Computed values

Rb<sub>3</sub>YCl<sub>6</sub> (No. 148), temperature: 300 by Boltzmann equation in PET-MAD, on a structure that the potential relaxed and DFT didn't => mean lattice thermal conductivity at 300 K by the Boltzmann equation in a learned potential 0.48 W/(m K), lattice thermal conductivity in its best direction at 300 K by the Boltzmann equation in a learned potential 0.51 W/(m K), lattice thermal conductivity in its worst direction at 300 K by the Boltzmann equation in a learned potential 0.43 W/(m K), ratio of the best direction's lattice thermal conductivity to the worst's at 300 K by the Boltzmann equation in a learned potential 1.21, mean lattice thermal conductivity with one isotope of each element at 300 K by the Boltzmann equation in a learned potential 0.49 W/(m K), mean width of the phonons, as a share of their frequency, at 300 K by the Boltzmann equation in a learned potential 7.2 %
Ca<sub>3</sub>Cd<sub>2</sub>In (No. 123) by DFT (r2SCAN) => density 4.55 g/cm³, energy above competing phases 8 meV/atom, cohesive energy 2.25 eV/atom, states at Fermi level 0.49 per eV per atom